Simulation summary

formula & space group & case & functional & remark & result \\
\hline
CaTiRh & P4/nmm, #129 & - & r²SCAN & - & N_3d(EF) of Ca in states/(eV·Ca atom) 0.55; N_3d(EF) of Ti in states/(eV·Ti atom) 1.94; N_4d(EF) of Rh in states/(eV·Rh atom) 0.34 \\
HfSnSe4 & P-3m1, #164 & - & rev-vdW-DF2 & - & unit cell dimension a 3.799 Å; unit cell dimension c 12.34 Å \\
R-3c Al2O3(01-12) on Pna21 LiB3O5(100) & - & - & r²SCAN+rVV10 with HSE06 band edges & - & barrier height for holes going from the film to the substrate 0.25 eV; barrier height for electrons going from the substrate to the film 0.02 eV \\
WPt3Cu2 & P4/mmm, #123 & - & r²SCAN & - & unit cell dimension a 2.781 Å; unit cell dimension c 10.92 Å; density ρ 17.62 g cm⁻³; average nearest-neighbor distance ⟨dNN⟩ 2.660 Å \\
GaSnAsO6 & P-31c, #163 & - & r²SCAN & - & O c-axis RMS displacement at 298 K 0.068 Å; root-mean-square displacement of oxygen perpendicular to the c axis at 298 K 0.063 Å \\
ScSi4B18C & C2/m & - & r²SCAN with spin–orbit coupling & The undoped crystal's own electrons and holes change the coefficient by 10 μV/K or more up to 10¹⁸ per cm³ at 900 K, and the second set's often at heavier doping and lower temperature too. Those values hang on the gap, and on giving electrons and holes the same relaxation time. r2SCAN usually makes a gap too narrow & intrinsic thermopower along the most conductive direction at 600 K 127 uV/K; intrinsic thermopower along the most conductive direction at 900 K 58 uV/K; thermoelectric power of the undoped crystal along its second-best conducting axis at 600 K 299 uV/K; thermoelectric power of the undoped crystal along its second-best conducting axis at 900 K 237 uV/K; Seebeck coefficient S of the undoped material at 600 K along the principal axis of lowest conductivity 84 uV/K; Seebeck coefficient S of the undoped material at 900 K along the principal axis of lowest conductivity 162 uV/K \\
Nd3CuGeSe7 & P6_3, #173 & - & r²SCAN+rVV10 & - & Pugh's ratio B/G 1.95; longitudinal wave velocity 4.07 km s⁻¹; shear-wave speed cs 2.25 km s⁻¹; mean sound velocity vm 2.50 km s⁻¹; Debye temperature 257 K; minimal lattice thermal conductivity (k_min) 0.56 W/mK \\
HZO & Pc, #7 & Sc dopant on a Hf site complexed with a Ti dopant on a Hf site, ordered arrangement of the alloy atoms & PBE0 & the host may rearrange around Sc_Hf–Ti_Hf(+1) & pairing energy for Sc(Hf)⁰ + Ti(Hf)⁺¹ -> (Sc(Hf)-Ti(Hf))⁺¹ (positive means attraction) 0.10 eV \\
MgCrBO4 & Pnma, #62 & - & r²SCAN+U & - & C44 147 GPa; C55 113 GPa; C66 91.2 GPa \\
AcAg2BS4 & I222 & - & r²SCAN & - & zz component of the Ag electric-field-gradient tensor in its principal axis system 12.5 ×10²¹ V/m²; EFG asymmetry parameter η at the Ag site 0.23; zz component of the Ac electric-field-gradient tensor in its principal axis system -17.4 ×10²¹ V/m²; EFG asymmetry parameter η at the Ac site 0.07; zz component of the B electric-field-gradient tensor in its principal axis system 0.23 ×10²¹ V/m²; EFG asymmetry parameter η at the B site 0.13 \\
FeWCl5 & C2/c, #15 & - & r²SCAN+U+rVV10 & - & Curie–Weiss θ -106 K \\
AgAu5Sb6 & C2/m & - & r²SCAN & metallic, and in good metals electrons carry most of the heat & Pugh's ratio B/G 4.01; longitudinal wave velocity 3.23 km s⁻¹; shear-wave speed cs 1.40 km s⁻¹; mean sound velocity vm 1.58 km s⁻¹; Debye temperature 165 K; minimal lattice thermal conductivity (k_min) 0.41 W/mK \\